Q: What does r²SCAN+U give for CaZnNiF₆ in P4₂nm?
A: The phonon entropy at 50 K is 15.3 J/(mol K), the phonon entropy at 100 K is 57.6 J/(mol K), the phonon entropy at 200 K is 148.5 J/(mol K), the phonon entropy at 298 K is 220.5 J/(mol K), the phonon entropy at 600 K is 365.4 J/(mol K) and the phonon entropy at 1000 K is 477.0 J/(mol K).

Task: estimate the r²SCAN+U result for SmCrO4 in I4122.
Answer: phonon entropy at 50 K 8.4 J/(mol K), phonon entropy at 100 K 32.4 J/(mol K), phonon entropy at 200 K 83.4 J/(mol K), phonon entropy at 298 K 124.8 J/(mol K), phonon entropy at 600 K 213.0 J/(mol K) and phonon entropy at 1000 K 285.0 J/(mol K)

Q: What does r²SCAN+rVV10 give for AuCN in P6mm?
A: The phonon entropy at 50 K is 16.5 J/(mol K), the phonon entropy at 100 K is 34.2 J/(mol K), the phonon entropy at 200 K is 62.1 J/(mol K), the phonon entropy at 298 K is 82.8 J/(mol K), the phonon entropy at 600 K is 125.4 J/(mol K) and the phonon entropy at 1000 K is 159.3 J/(mol K).

Task: estimate the r²SCAN result for BaInAlF₆ in P3m1.
Answer: phonon entropy at 50 K 36.0 J/(mol K), phonon entropy at 100 K 94.5 J/(mol K), phonon entropy at 200 K 190.8 J/(mol K), phonon entropy at 298 K 261.9 J/(mol K), phonon entropy at 600 K 405.9 J/(mol K) and phonon entropy at 1000 K 517.5 J/(mol K)

Task: estimate the r²SCAN result for ScAl₂CON in R3̄m.
Answer: phonon entropy at 50 K 1.8 J/(mol K), phonon entropy at 100 K 10.8 J/(mol K), phonon entropy at 200 K 42.6 J/(mol K), phonon entropy at 298 K 77.4 J/(mol K), phonon entropy at 600 K 160.8 J/(mol K) and phonon entropy at 1000 K 232.2 J/(mol K)

Task: estimate the r²SCAN result for LiSbO₃ in Pnna.
Answer: phonon entropy at 50 K 3.5 J/(mol K), phonon entropy at 100 K 16.5 J/(mol K), phonon entropy at 200 K 50.0 J/(mol K), phonon entropy at 298 K 82.0 J/(mol K), phonon entropy at 600 K 155.0 J/(mol K) and phonon entropy at 1000 K 215.0 J/(mol K)

Task: estimate the r²SCAN result for HoScO₃ in Pnma.
Answer: phonon entropy at 50 K 8.0 J/(mol K), phonon entropy at 100 K 26.0 J/(mol K), phonon entropy at 200 K 66.5 J/(mol K), phonon entropy at 298 K 102.0 J/(mol K), phonon entropy at 600 K 178.0 J/(mol K) and phonon entropy at 1000 K 239.0 J/(mol K)

Q: What does r²SCAN give for skutterudite SrRu₄Sb₁₂?
A: The phonon entropy at 50 K is 75 J/(mol K), the phonon entropy at 100 K is 236 J/(mol K), the phonon entropy at 200 K is 481 J/(mol K), the phonon entropy at 298 K is 641 J/(mol K), the phonon entropy at 600 K is 932 J/(mol K) and the phonon entropy at 1000 K is 1146 J/(mol K).

Q: What does r²SCAN+rVV10 give for Ag₂ZnGeTe₄ in I4̄?
A: The phonon entropy at 50 K is 76.0 J/(mol K), the phonon entropy at 100 K is 164.8 J/(mol K), the phonon entropy at 200 K is 284.8 J/(mol K), the phonon entropy at 298 K is 360.8 J/(mol K), the phonon entropy at 600 K is 497.6 J/(mol K) and the phonon entropy at 1000 K is 599.2 J/(mol K).

Task: estimate the r²SCAN+U result for MgFeCrO₄ in Imma.
Answer: phonon entropy at 50 K 2.8 J/(mol K), phonon entropy at 100 K 16.1 J/(mol K), phonon entropy at 200 K 60.9 J/(mol K), phonon entropy at 298 K 105.7 J/(mol K), phonon entropy at 600 K 208.6 J/(mol K) and phonon entropy at 1000 K 293.3 J/(mol K)

Task: estimate the r²SCAN+U result for AgFe(SeO4)2 in C2/m.
Answer: phonon entropy at 50 K 34 J/(mol K), phonon entropy at 100 K 90 J/(mol K), phonon entropy at 200 K 192 J/(mol K), phonon entropy at 298 K 274 J/(mol K), phonon entropy at 600 K 449 J/(mol K) and phonon entropy at 1000 K 593 J/(mol K)

Q: What does r²SCAN give for Cs₂RbFe(CN)₆ in P2₁/c?
A: The phonon entropy at 50 K is 98 J/(mol K), the phonon entropy at 100 K is 203 J/(mol K), the phonon entropy at 200 K is 357 J/(mol K), the phonon entropy at 298 K is 470 J/(mol K), the phonon entropy at 600 K is 696 J/(mol K) and the phonon entropy at 1000 K is 878 J/(mol K).

Q: What does r²SCAN give for beta-SrCN₂?
A: The phonon entropy at 50 K is 8.0 J/(mol K), the phonon entropy at 100 K is 26.4 J/(mol K), the phonon entropy at 200 K is 60.4 J/(mol K), the phonon entropy at 298 K is 86.4 J/(mol K), the phonon entropy at 600 K is 140.4 J/(mol K) and the phonon entropy at 1000 K is 185.6 J/(mol K).

Q: What does r²SCAN give for EuOs₂P₂ in I4/mmm?
A: The phonon entropy at 50 K is 24.0 J/(mol K), the phonon entropy at 100 K is 61.0 J/(mol K), the phonon entropy at 200 K is 119.5 J/(mol K), the phonon entropy at 298 K is 162.0 J/(mol K), the phonon entropy at 600 K is 244.5 J/(mol K) and the phonon entropy at 1000 K is 307.0 J/(mol K).

Task: estimate the r²SCAN result for LiMnAs in P4/nmm.
Answer: phonon entropy at 50 K 6.6 J/(mol K), phonon entropy at 100 K 24.9 J/(mol K), phonon entropy at 200 K 60.3 J/(mol K), phonon entropy at 298 K 86.1 J/(mol K), phonon entropy at 600 K 135.9 J/(mol K) and phonon entropy at 1000 K 173.4 J/(mol K)

Task: estimate the r²SCAN result for Ba3Fe2O5Te in P4/mmm.
Answer: phonon entropy at 50 K 32 J/(mol K), phonon entropy at 100 K 102 J/(mol K), phonon entropy at 200 K 226 J/(mol K), phonon entropy at 298 K 317 J/(mol K), phonon entropy at 600 K 495 J/(mol K) and phonon entropy at 1000 K 632 J/(mol K)

Q: What does r²SCAN give for KLuP₂O₇ in P2₁/c?
A: The phonon entropy at 50 K is 26 J/(mol K), the phonon entropy at 100 K is 75 J/(mol K), the phonon entropy at 200 K is 158 J/(mol K), the phonon entropy at 298 K is 226 J/(mol K), the phonon entropy at 600 K is 375 J/(mol K) and the phonon entropy at 1000 K is 503 J/(mol K).

Q: What does r²SCAN give for M-EuTaO₄?
A: The phonon entropy at 50 K is 9.0 J/(mol K), the phonon entropy at 100 K is 33.0 J/(mol K), the phonon entropy at 200 K is 82.8 J/(mol K), the phonon entropy at 298 K is 124.8 J/(mol K), the phonon entropy at 600 K is 214.8 J/(mol K) and the phonon entropy at 1000 K is 287.4 J/(mol K).

Q: What does r²SCAN give for Sr₂Rh₅B₄ in Fmmm?
A: The phonon entropy at 50 K is 20 J/(mol K), the phonon entropy at 100 K is 78 J/(mol K), the phonon entropy at 200 K is 189 J/(mol K), the phonon entropy at 298 K is 276 J/(mol K), the phonon entropy at 600 K is 450 J/(mol K) and the phonon entropy at 1000 K is 586 J/(mol K).

Task: estimate the r²SCAN result for AuCrSe₄ in P2/m.
Answer: phonon entropy at 50 K 26.4 J/(mol K), phonon entropy at 100 K 76.8 J/(mol K), phonon entropy at 200 K 158.4 J/(mol K), phonon entropy at 298 K 213.0 J/(mol K), phonon entropy at 600 K 315.0 J/(mol K) and phonon entropy at 1000 K 390.6 J/(mol K)

Q: What does r²SCAN give for Tm₄RhIn in F4̄3m?
A: The phonon entropy at 50 K is 47.4 J/(mol K), the phonon entropy at 100 K is 121.8 J/(mol K), the phonon entropy at 200 K is 216.0 J/(mol K), the phonon entropy at 298 K is 274.2 J/(mol K), the phonon entropy at 600 K is 378.0 J/(mol K) and the phonon entropy at 1000 K is 454.2 J/(mol K).

Task: estimate the r²SCAN result for RbCrUO₆(OH)·H₂O in P2₁/c.
Answer: phonon entropy at 50 K 45 J/(mol K), phonon entropy at 100 K 112 J/(mol K), phonon entropy at 200 K 224 J/(mol K), phonon entropy at 298 K 309 J/(mol K), phonon entropy at 600 K 496 J/(mol K) and phonon entropy at 1000 K 650 J/(mol K)

Task: estimate the r²SCAN+rVV10 result for Bi₃Se₄Br in C2/m.
Answer: phonon entropy at 50 K 75.2 J/(mol K), phonon entropy at 100 K 168.8 J/(mol K), phonon entropy at 200 K 291.2 J/(mol K), phonon entropy at 298 K 368.0 J/(mol K), phonon entropy at 600 K 505.6 J/(mol K) and phonon entropy at 1000 K 607.2 J/(mol K)

Task: estimate the r²SCAN result for WGe2 in Pnma.
Answer: phonon entropy at 50 K 4.8 J/(mol K), phonon entropy at 100 K 24.0 J/(mol K), phonon entropy at 200 K 61.8 J/(mol K), phonon entropy at 298 K 88.5 J/(mol K), phonon entropy at 600 K 138.6 J/(mol K) and phonon entropy at 1000 K 176.4 J/(mol K)